Task: estimate the MACE-MPA-0 (machine-learned potential) result for ordered Hf$_{0.5}$Zr$_{0.5}$O$_{2}$ [Cmmm, #65].
Answer: unit-cell volume (12 atoms) 156.5 Å³

Task: estimate the PET-OMAD-S (machine-learned potential) result for Ag$_{10}$KY [P6/mmm, #191].
Answer: unit-cell volume (12 atoms) 242.4 Å³ and volume per atom 20.20 Å³

Task: estimate the r²SCAN result for MgPbSnS3 [P3m1].
Answer: unit-cell volume 137.9 Å³, number of formula units Z 1 and volume per atom 22.98 Å³

Q: What does GGA-PBEsol give for AlNb$_{3}$SnW$_{3}$ [R3, #146]?
A: The unit-cell volume (hexagonal axes, 24 atoms) is 399.8 Å³ and the volume per atom is 16.66 Å³.

Task: estimate the r²SCAN result for GaPt$_{4}$SnY$_{4}$ [P4/mbm, #127].
Answer: unit-cell volume 431.3 Å³ and number of atoms in the cell 20

Q: What does r²SCAN give for B$_{4}$IrY [Cmmm, #65]?
A: The unit-cell volume (24 atoms) is 246.0 Å³.

Q: What does GGA-PBE give for C$_{2}$NbSi [R3m, #160]?
A: The unit-cell volume (hexagonal axes, 12 atoms) is 148.7 Å³ and the volume per atom is 12.39 Å³.

Task: estimate the PET-OMat-S (machine-learned potential) result for CdMg5Se6 [P3m1].
Answer: unit-cell volume 329.4 Å³ and number of formula units Z 1

Q: What does r2SCAN+rVV10 give for Y2Cr2S5 [Pnma]?
A: The unit-cell volume (Z = 4) is 707.0 Å³.

Q: What does GGA-PBEsol give for scandium aluminate [R32, #155]?
A: The unit-cell volume (hexagonal axes, Z = 6) is 299.7 Å³ and the volume per atom is 9.991 Å³.

Task: estimate the r2SCAN+D3(BJ) result for GaAl4N2As3 [I-4m2].
Answer: unit-cell volume 332.5 Å³, number of atoms in the cell 20 and volume per atom 16.62 Å³

Q: What does r2SCAN+U+rVV10 give for BrCl$_{2}$Fe [Imma, #74]?
A: The unit-cell volume (16 atoms) is 415.7 Å³.